crystal	space group	case	theory	result
TiZr2Ga2	No. 127	-	PBEsol+DMFT	electronic specific-heat coefficient γ 26.700 mJ/(mol K²)
Pd8SbTe2(100) surface	No. 12	14.2 Å thick film	PBEsol+DMFT	electronic specific-heat coefficient γ 12.17 mJ/(mol K²)
ordered Hf0.5Zr0.5B2	No. 191	-	r²SCAN	min. optical phonon freq. at Γ (imag. as negative) 183.3 cm-1; mean coefficient of linear thermal expansion at room temperature 4.844 ×10⁻⁶ K⁻¹; α_⊥c(300 K) 4.205 ×10⁻⁶ K⁻¹; linear thermal expansion coefficient parallel to the c axis at room temperature 6.121 ×10⁻⁶ K⁻¹; thermodynamic Grüneisen parameter γ_th at room temperature 1.383; molar heat capacity at constant pressure and 300 K 48.39 J/(mol K)
SrRu2O6	No. 162	shear strain of +2.25% between the [1-100] and [0001] directions	PBEsol+DMFT	electronic specific-heat coefficient γ 9.738 mJ/(mol K²)
calcium zinc oxysulfide (CaZnOS)	No. 62	-	r²SCAN	Cv (T = 50 K) 16.8 J/(mol K); Cv (T = 100 K) 44.8 J/(mol K); Cv (T = 200 K) 74.8 J/(mol K); Cv (T = 298 K) 86.4 J/(mol K); Cv (T = 600 K) 96.0 J/(mol K); Cv (T = 1000 K) 98.4 J/(mol K)
Ti2Ir	I4/mmm	-	PBEsol+DMFT	electronic specific-heat coefficient γ 3.309 mJ/(mol K²)
Sc4MgHf	No. 123	-	r²SCAN	E_above_hull 52 meV per atom; cohesive energy per atom 3.99 eV per atom; DOS(E_F) 0.68 per eV per atom; Sommerfeld constant without mass enhancement 9.66 mJ/(mol K²); density 4.42 g/cm3; ΔE_f with SOC 0.034 eV per atom
PdO2F5	P1	-	PBEsol+DMFT	electronic specific-heat coefficient γ 37.104 mJ/(mol K²)
ScHfZn6	No. 38	-	r²SCAN	E_above_hull 15 meV per atom; cohesive energy per atom 2.69 eV per atom; DOS(E_F) 0.37 per eV per atom; Sommerfeld constant without mass enhancement 7.04 mJ/(mol K²); density 8.04 g/cm3; ΔE_f with SOC -0.287 eV per atom
Mg5Hf	No. 123	-	r²SCAN	E_above_hull 52 meV per atom; cohesive energy per atom 2.44 eV per atom; DOS(E_F) 0.41 per eV per atom; Sommerfeld constant without mass enhancement 5.76 mJ/(mol K²); density 3.77 g/cm3; ΔE_f with SOC 0.050 eV per atom
TiPdCuSn	No. 216	-	r²SCAN	E_above_hull 116 meV per atom; cohesive energy per atom 4.35 eV per atom; DOS(E_F) 0.48 per eV per atom; Sommerfeld constant without mass enhancement 4.56 mJ/(mol K²); density 8.81 g/cm3; ΔE_f with SOC -0.358 eV per atom
AuSn6Se3S2	No. 12	-	r2SCAN+rVV10	E_above_hull 79 meV per atom; cohesive energy per atom 3.60 eV per atom; DOS(E_F) 0.29 per eV per atom; Sommerfeld constant without mass enhancement 8.0 mJ/(mol K²); density 6.79 g/cm3; ΔE_f with SOC -0.350 eV per atom
CoCuAl4	R-3m	on the lattice of PtCuAl4	PBEsol+DMFT	electronic specific-heat coefficient γ 7.932 mJ/(mol K²)
Mg5Sn4Bi	No. 123	-	r²SCAN	E_above_hull 149 meV per atom; cohesive energy per atom 2.46 eV per atom; DOS(E_F) 0.37 per eV per atom; Sommerfeld constant without mass enhancement 8.8 mJ/(mol K²); density 5.54 g/cm3; ΔE_f with SOC -0.062 eV per atom
Ga4SnSb2Te	I-42m	-	r2SCAN+rVV10	50 K vibrational entropy 49.6 J/(mol K); 100 K vibrational entropy 125.6 J/(mol K); 200 K vibrational entropy 238.4 J/(mol K); 298 K vibrational entropy 312.8 J/(mol K); 600 K vibrational entropy 448.8 J/(mol K); 1000 K vibrational entropy 549.6 J/(mol K)
clinopyroxene CaMnSi2O6	-	-	r2SCAN+U	50 K vibrational entropy 7 J/(mol K); 100 K vibrational entropy 34 J/(mol K); 200 K vibrational entropy 102 J/(mol K); 298 K vibrational entropy 162 J/(mol K); 600 K vibrational entropy 301 J/(mol K); 1000 K vibrational entropy 418 J/(mol K)
NbIrCuAl	No. 216	-	PBEsol+DMFT	electronic specific-heat coefficient γ 0.392 mJ/(mol K²)
AgCuAl2S4	No. 121	-	PET-OMAD-S (machine-learned potential)	min. optical phonon freq. at Γ (imag. as negative) 66.71 cm-1; mean coefficient of linear thermal expansion at room temperature 3.564 ×10⁻⁶ K⁻¹; thermodynamic Grüneisen parameter γ_th at room temperature 0.453; molar heat capacity at constant pressure and 300 K 175.44 J/(mol K); standard entropy at 298.15 K 233.44 J/(mol K)
Mg4AgIn3	No. 123	-	r²SCAN	E_above_hull 12 meV per atom; cohesive energy per atom 2.26 eV per atom; DOS(E_F) 0.37 per eV per atom; Sommerfeld constant without mass enhancement 6.96 mJ/(mol K²); density 5.28 g/cm3
AgAlTeSe	No. 9	-	r2SCAN+rVV10	Cv (T = 50 K) 41.2 J/(mol K); Cv (T = 100 K) 66.8 J/(mol K); Cv (T = 200 K) 86.8 J/(mol K); Cv (T = 298 K) 93.2 J/(mol K); Cv (T = 600 K) 98.0 J/(mol K); Cv (T = 1000 K) 99.2 J/(mol K)
BaRuP	No. 129	-	r2SCAN+rVV10	E_above_hull 0.0 meV per atom; cohesive energy per atom 5.13 eV per atom; DOS(E_F) 0.59 per eV per atom; Sommerfeld constant without mass enhancement 4.20 mJ/(mol K²); density 5.54 g/cm3
CaCrOTe2	No. 12	-	r²SCAN	E_above_hull 204 meV per atom; cohesive energy per atom 4.05 eV per atom; DOS(E_F) 0.34 per eV per atom; Sommerfeld constant without mass enhancement 3.95 mJ/(mol K²); density 5.56 g/cm3; ΔE_f with SOC -1.457 eV per atom
Gd3Ru4Ge13	No. 223	-	r²SCAN	E_above_hull 66 meV per atom; cohesive energy per atom 4.79 eV per atom; DOS(E_F) 0.34 per eV per atom; Sommerfeld constant without mass enhancement 16.0 mJ/(mol K²); density 8.24 g/cm3
Sr3Ni2O5	No. 71	-	r2SCAN+U	50 K vibrational entropy 11 J/(mol K); 100 K vibrational entropy 54 J/(mol K); 200 K vibrational entropy 150 J/(mol K); 298 K vibrational entropy 227 J/(mol K); 600 K vibrational entropy 385 J/(mol K); 1000 K vibrational entropy 509 J/(mol K)